Computed values

In2WPO8 (Cmmm, #65) | HSE06 | frequency of the lowest Γ-point optical mode (negative values denote imaginary frequencies) 75.03 1/cm
SeS (selenium monosulfide) (P1, #1), ε_biax = -1.5% in the (010) plane | r2SCAN+D3(BJ) (remark: doubtful: it relaxed to a cell whose proportions differ from the given one's by over 8%) | frequency of the lowest Γ-point optical mode (negative values denote imaginary frequencies) 61.23 1/cm